{"formula": "cubic PbTe (111) covered by hexagonal MoS₂ (0001), lattice match 2", "xc": "r2SCAN+rVV10", "work of separation per unit area [J/m^2]": 0.297, "shortest nearest-neighbour distance across the interface [Å]": 3.19, "potential step due to the interface dipole [eV]": 0.298}
{"formula": "Al₂Cu₂TeS₃", "sg": "C2", "xc": "r2SCAN with spin–orbit coupling", "900 K conductivity-to-relaxation-time ratio (undoped) [×10¹⁸ per Ω m s]": 0.00034}
{"formula": "BiRb₃Te₃", "sg": "P2₁3", "case": "temperature: 300", "xc": "Boltzmann equation in PET-MAD, on a structure that the potential relaxed and DFT didn't", "directionally averaged lattice contribution to the thermal conductivity at 300 K (MLFF + BTE) [W/mK]": 0.20, "phonon thermal conductivity in the direction of highest conductivity at 300 K from Boltzmann transport calculations with an ML potential [W/mK]": 0.20, "lattice contribution to the thermal conductivity at 300 K, minimized over direction (Boltzmann equation, ML interatomic potential) [W/mK]": 0.20, "MLIP-based Boltzmann-transport lattice thermal conductivity anisotropy (highest/lowest direction) at 300 K": 1.00, "average lattice thermal conductivity without isotope scattering at 300 K from the Boltzmann transport equation with a machine-learned interatomic potential [W/mK]": 0.20, "mean relative phonon linewidth at 300 K (BTE, machine-learning potential) [%]": 5.27}
{"formula": "AlGaMgTe₂Se₂", "sg": "P1", "case": "at 600 K", "xc": "r2SCAN+rVV10", "ω at 50% κph accumulation [cm^-1]": 35, "ω at 90% κph accumulation [cm^-1]": 78}
{"formula": "Al₃Zn₃N₅", "sg": "R3m", "xc": "HSE06", "calculated bandgap energy [eV]": 1.95}
{"formula": "CoScSb", "sg": "F4̄3m", "xc": "r2SCAN", "Néel temperature TN [K]": 77, "mean-field ordering temperature [K]": 111}
{"formula": "AlTiIr₂", "sg": "I4/mmm", "xc": "r2SCAN", "unscreened Drude plasma energy [eV]": 4.87, "minimum principal-axis bare plasma energy ħω_p,min [eV]": 1.29, "lowest plasmon energy [eV]": 20.38, "interband absorption edge [eV]": 1.15, "percentage of solar radiation absorbed by an opaque slab [%]": 44, "VLT (10 nm film) [%]": 18}
{"formula": "Tm2NiAs2", "sg": "P63/mmc", "case": "electrons", "xc": "r2SCAN with spin–orbit coupling", "remark": "The undoped crystal's own electrons and holes change the coefficient by 10 μV/K or more up to 10²¹ per cm³ at 300 K, up to 10²¹ at 600 K and up to 10²¹ at 900 K, and the second set's often at heavier doping and lower temperature too. Those values hang on the overlap, and on giving electrons and holes the same relaxation time. r2SCAN can close a real gap. In the DFT code and without spin-orbit coupling, HSE06 gives these bands no gap", "maximum S²σ/τ at 300 K [×10¹⁰ W/(m K² s)]": 3.7, "maximum S²σ/τ at 600 K [×10¹⁰ W/(m K² s)]": 9.2, "maximum S²σ/τ at 900 K [×10¹⁰ W/(m K² s)]": 14}
{"formula": "Bi₂Al₄SeS", "sg": "I4̄m2", "xc": "SevenNet-0 (machine-learned potential)", "average volume per atom [A^3/atom]": 22.7}
{"formula": "Zn₅Ni₂Ca", "sg": "Immm", "xc": "r2SCAN", "single-crystal elastic constant C11 [GPa]": 95.4, "single-crystal elastic constant C12 [GPa]": 50.3, "single-crystal elastic constant C13 [GPa]": 47.9, "single-crystal elastic constant C22 [GPa]": 139, "single-crystal elastic constant C23 [GPa]": 54.7, "single-crystal elastic constant C33 [GPa]": 90.9}
{"formula": "MgPd5Al4", "sg": "P4/mmm", "xc": "PET-OMAD-S (machine-learned potential)", "elastic stiffness coefficient c44 [GPa]": 76.05, "polycrystalline Poisson's ratio ν (Hill average)": 0.339, "polycrystalline longitudinal elastic wave velocity vl [km/s]": 5.071, "transverse sound velocity vt of the polycrystalline aggregate [km/s]": 2.501, "Debye temperature ΘD from the average sound velocity [K]": 343.6}
{"formula": "zinc azide", "sg": "P2₁/c", "case": "vacant N site, site 4e at 0.41 0.57 0.82, in equilibrium with the phases into which the crystal would decompose", "xc": "r2SCAN+rVV10 with HSE06 band edges", "defect formation energy ΔHD,q (q = +1, EF = EV) [eV]": -2.99, "defect formation energy ΔHD,q (q = 0, EF = EV) [eV]": 0.30, "defect formation energy ΔHD,q (q = -1, EF = EV) [eV]": 4.07}
{"formula": "magnesium selenide", "sg": "R3m", "xc": "r2SCAN+rVV10", "single-crystal elastic constant C11 [GPa]": 75.9, "single-crystal elastic constant C12 [GPa]": 42.3, "single-crystal elastic constant C13 [GPa]": 35.3, "single-crystal elastic constant C33 [GPa]": 80.0, "single-crystal elastic constant C44 [GPa]": 15.2, "single-crystal elastic constant C14 [GPa]": 2.6}
{"formula": "La2RhGa3", "sg": "Fmmm", "xc": "r2SCAN", "mean Bader effective charge QB of La [e]": 1.49, "mean Bader effective charge QB of Rh [e]": -1.21, "mean Bader effective charge QB of Ga [e]": -0.59}
{"formula": "Pt", "sg": "Fm-3m", "case": "+1% biaxial strain in the (110) plane", "xc": "EAM (force field)", "E_strained − E_unstrained [meV atom⁻¹]": 2.840, "direction-averaged in-plane stress σip (positive for tension) [GPa]": 2.975}
{"formula": "Al₂GaP₃", "sg": "P31m", "xc": "PBEsol", "min. optical phonon freq. at Γ (imag. as negative) [cm^-1]": 89.15, "average lattice thermal conductivity at 300 K [W/mK]": 35.82, "lattice thermal conductivity perpendicular to the c axis at 300 K [W/mK]": 37.09, "lattice thermal conductivity in the c direction at 300 K [W/mK]": 33.27, "Tr(κL)/3 at 300 K with zero isotopic mass variance [W/mK]": 36.41}
{"formula": "In₂Pb₃Br₈", "sg": "C2/m", "xc": "r2SCAN+rVV10", "b-axis electron effective mass [m₀]": 0.40, "electron effective mass at 19° from [101] [m₀]": 0.51, "electron effective mass at 22° from [101̄] [m₀]": 1.0}
{"formula": "BaP₂O₄H₄", "sg": "Ccce", "case": "-0.5% uniaxial strain along [001]", "xc": "r2SCAN+D4", "hole effective mass (harmonic mean over directions) [m₀]": 1.511}
{"formula": "alpha-aluminium oxide", "case": "N substituting for O", "xc": "r2SCAN with HSE06 band edges", "remark": "further charges may be stable", "acceptor level (−/0) above Ev [eV]": 3.16, "acceptor level (−/0) below Ec [eV]": 4.94}
{"formula": "layered LiVO2", "sg": "R-3m", "xc": "B3LYP", "ΘD [K]": 659}
{"formula": "Mn₃NiO₈", "sg": "R3̄m", "xc": "r2SCAN+U+rVV10", "ΔHf [eV atom⁻¹]": -1.48}
{"formula": "Sn₃BaTe₄", "sg": "Cmmm", "case": "holes", "xc": "HSE06 with spin–orbit coupling", "Seebeck coefficient (1e+18 cm⁻³ doping, 300 K) [μV/K]": 234, "Seebeck coefficient (1e+19 cm⁻³ doping, 300 K) [μV/K]": 105, "Seebeck coefficient (1e+20 cm⁻³ doping, 300 K) [μV/K]": 102, "Seebeck coefficient (1e+21 cm⁻³ doping, 300 K) [μV/K]": 50}
{"formula": "RhSc₂La", "sg": "Pnma", "xc": "r2SCAN", "calculated bandgap energy [eV]": 0.00}
{"formula": "amorphous Fe₆₇B₁₅P₁₈ (at.%)", "xc": "r2SCAN", "remark": "a learned potential made the glass; this method failed its lab check", "phonon contribution to the thermal conductivity at 300 K [W/mK]": 0.82}
{"formula": "molybdenum dinitride", "sg": "P6₃/mmc", "case": "C substituting for N, in equilibrium with the phases into which the crystal would decompose", "xc": "r2SCAN with HSE06 band edges", "formation energy ΔEf with the Fermi level at the center of the bandgap [eV]": 0.72}
{"formula": "Zn₃MgSe₂Te₂", "sg": "Pm", "xc": "HSE06", "ΔHf [eV atom⁻¹]": -0.85}
{"formula": "VCsBr₃", "sg": "P6₃/mmc", "case": "at 300 K", "xc": "r2SCAN+U+rVV10", "ω at 50% κph accumulation (100 nm grains) [cm^-1]": 53, "ω at 90% κph accumulation (100 nm grains) [cm^-1]": 213}
{"formula": "β-silicon nitride", "case": "pair made of Hf substituting for Si and a vacant N site", "xc": "r2SCAN", "binding energy of the complex (positive if bound) for Hf_Si× + Va_N••• → (Hf_Si–Va_N)••• [eV]": 1.06, "binding energy of the complex (positive if bound) for Hf_Si× + Va_N• → (Hf_Si–Va_N)• [eV]": 1.55, "binding energy of the complex (positive if bound) for Hf_Si× + Va_N× → (Hf_Si–Va_N)× [eV]": 2.23, "binding energy of the complex (positive if bound) for Hf_Si× + Va_N′ → (Hf_Si–Va_N)′ [eV]": 2.29, "binding energy of the complex (positive if bound) for Hf_Si′ + Va_N′ → (Hf_Si–Va_N)′′ [eV]": 2.19, "binding energy of the complex (positive if bound) for Hf_Si′ + Va_N′′ → (Hf_Si–Va_N)′′′ [eV]": 1.69}
{"formula": "Nb₂Cs₃I₉", "sg": "P6₃/mmc", "xc": "r2SCAN+rVV10", "K0 [GPa]": 15}
{"formula": "amorphous Si58C19H16O7 at 2.481 g/cm³", "xc": "r2SCAN+rVV10", "remark": "a learned potential made the glass", "harmonic phonon specific heat at 100 K [J/(g K)]": 0.248, "harmonic phonon specific heat at 150 K [J/(g K)]": 0.420, "harmonic phonon specific heat at 200 K [J/(g K)]": 0.565, "harmonic phonon specific heat at 250 K [J/(g K)]": 0.682, "harmonic phonon specific heat at 300 K [J/(g K)]": 0.775, "harmonic phonon specific heat at 400 K [J/(g K)]": 0.905}
{"formula": "SnZn₅La₆", "sg": "Cmmm", "xc": "r2SCAN", "L*": 82, "CIE 1976 a* coordinate": -3, "CIELAB b*": 6, "chroma C*": 6}
{"formula": "AgIn2Te3At", "sg": "Cm", "xc": "r2SCAN+rVV10", "DOS-weighted average of E − E_VBM over occupied Te 5s states [eV]": -11.18, "Te 5p orbital occupancy per atom": 4.4, "DOS-weighted average of E − E_VBM over occupied Te 5p states [eV]": -2.57, "At 6p orbital occupancy per atom": 5.2, "DOS-weighted average of E − E_VBM over occupied At 6p states [eV]": -2.35}